Computed values

Within MACE-MPA-0 (machine-learned potential), MoVSe4 (No. 65) is found to have a unit cell volume of 258.5 Å³ and a number of atoms in the cell of 12.

Within r2SCAN+U, Y3NiO6 (P-1) is found to have a cell volume V of 128.8 Å³, a number of atoms in the cell of 10 and a volume per atom of 12.88 Å³.

Within r2SCAN+rVV10, Y8GaP3Te4 (R-3m) is found to have a volume of the unit cell (hexagonal axes) of 1256 Å³ and a number of atoms in the cell of 48.

Within HSE06, SnPbGeCSi8 (No. 1) is found to have a volume of the conventional unit cell (Z = 1) of 246.0 Å³ and a volume per atom of 20.50 Å³.